DFT results

Hf1 Mo2 Nb1 in Fm-3m
functional: r2SCAN
Hf 5d partial density of states at the Fermi level per eV per Hf atom: 0.82
Nb 4d partial density of states at the Fermi level per eV per Nb atom: 0.57
Mo 4d partial density of states at the Fermi level per eV per Mo atom: 1.22

Bi1 Nb2 Pd9 in P4/mmm
functional: r2SCAN
Nb 4d partial density of states at the Fermi level per eV per Nb atom: 1.24
Pd 4d partial density of states at the Fermi level per eV per Pd atom: 0.29
Bi 6s partial density of states at the Fermi level per eV per Bi atom: 0.052
Bi 6p partial density of states at the Fermi level per eV per Bi atom: 1.06

Sn1 Ta1 Te2 in P-6m2
functional: r2SCAN+rVV10
Sn 5s partial density of states at the Fermi level per eV per Sn atom: 0.090
Sn 5p partial density of states at the Fermi level per eV per Sn atom: 0.44
Ta 5d partial density of states at the Fermi level per eV per Ta atom: 1.17
Te 5s partial density of states at the Fermi level per eV per Te atom: 0.009
Te 5p partial density of states at the Fermi level per eV per Te atom: 0.17

Mg1 Sn4 Y4 in Pnma
functional: r2SCAN
Y 4d partial density of states at the Fermi level per eV per Y atom: 0.81
Sn 5s partial density of states at the Fermi level per eV per Sn atom: 0.015
Sn 5p partial density of states at the Fermi level per eV per Sn atom: 0.24

Sc5ZrAl6 in Immm
functional: r2SCAN
Sc 3d partial density of states at the Fermi level per eV per Sc atom: 0.64
Zr 4d partial density of states at the Fermi level per eV per Zr atom: 0.99
Al 3p partial density of states at the Fermi level per eV per Al atom: 0.091

TaW in C2/m
functional: r2SCAN
Ta 5d partial density of states at the Fermi level per eV per Ta atom: 0.61
W 5d partial density of states at the Fermi level per eV per W atom: 0.44

Ti2CoPdCu2Al2 in P-4m2
functional: r2SCAN
Ti 3d partial density of states at the Fermi level per eV per Ti atom: 0.92
Co 3d partial density of states at the Fermi level per eV per Co atom: 0.35
Pd 4d partial density of states at the Fermi level per eV per Pd atom: 0.13
Cu 3d partial density of states at the Fermi level per eV per Cu atom: 0.18
Al 3p partial density of states at the Fermi level per eV per Al atom: 0.24

Pd1 Ru3 Y4 in P4/mmm
functional: r2SCAN
Y 4d partial density of states at the Fermi level per eV per Y atom: 0.39
Ru 4d partial density of states at the Fermi level per eV per Ru atom: 0.40
Pd 4d partial density of states at the Fermi level per eV per Pd atom: 0.19

Ti2Ru5SiB2 in P4/mbm
functional: r2SCAN
Ti 3d partial density of states at the Fermi level per eV per Ti atom: 0.45
Ru 4d partial density of states at the Fermi level per eV per Ru atom: 0.54
Si 3p partial density of states at the Fermi level per eV per Si atom: 0.11
B 2p partial density of states at the Fermi level per eV per B atom: 0.078

Ag3 In1 Sn4 Sr2 in P-4m2
functional: r2SCAN
Sr 4d partial density of states at the Fermi level per eV per Sr atom: 0.21
Ag 4d partial density of states at the Fermi level per eV per Ag atom: 0.053
In 5s partial density of states at the Fermi level per eV per In atom: 0.028
In 5p partial density of states at the Fermi level per eV per In atom: 0.061
Sn 5s partial density of states at the Fermi level per eV per Sn atom: 0.040
Sn 5p partial density of states at the Fermi level per eV per Sn atom: 0.34

Au2 Gd2 In3 Ir1 Y1 in Amm2
functional: r2SCAN
In 5p partial density of states at the Fermi level per eV per In atom: 0.54

B4 Rh8 Zn5 in Cmmm
functional: r2SCAN
Rh 4d partial density of states at the Fermi level per eV per Rh atom: 0.30
Zn 3d partial density of states at the Fermi level per eV per Zn atom: 0.009
B 2p partial density of states at the Fermi level per eV per B atom: 0.13

La3Zn4Ga2 in C2/m
functional: r2SCAN
La 5d partial density of states at the Fermi level per eV per La atom: 1.04
La 4f partial density of states at the Fermi level per eV per La atom: 0.082
Zn 3d partial density of states at the Fermi level per eV per Zn atom: 0.011
Ga 4s partial density of states at the Fermi level per eV per Ga atom: 0.012
Ga 4p partial density of states at the Fermi level per eV per Ga atom: 0.41

CsCl-type AgF
functional: r2SCAN
Ag 4d partial density of states at the Fermi level per eV per Ag atom: 0.022
F 2p partial density of states at the Fermi level per eV per F atom: 0.014

Au2 Ba6 Ni1 Pt1 in R3
functional: r2SCAN
Ba 5d partial density of states at the Fermi level per eV per Ba atom: 0.47
Ni 3d partial density of states at the Fermi level per eV per Ni atom: 0.15
Pt 5d partial density of states at the Fermi level per eV per Pt atom: 0.051
Au 5d partial density of states at the Fermi level per eV per Au atom: 0.015

Ru2 Te2 Y7 in Imm2
functional: r2SCAN
Y 4d partial density of states at the Fermi level per eV per Y atom: 0.56
Ru 4d partial density of states at the Fermi level per eV per Ru atom: 0.31
Te 5s partial density of states at the Fermi level per eV per Te atom: 0.007
Te 5p partial density of states at the Fermi level per eV per Te atom: 0.075